DFT results

tetragonal NbCo₂Si₂ in I4/mmm / DFT (r2SCAN) / volume: 12.6 Å³/atom